First-principles data

| Crystal | Symmetry | Functional | Result |
|---|---|---|---|
| GdAg2 | I4/mmm | r2SCAN | N(EF) 0.36 per eV per atom |
| PdSe | P42/mbc | r2SCAN | static dielectric constant κ 24.5 |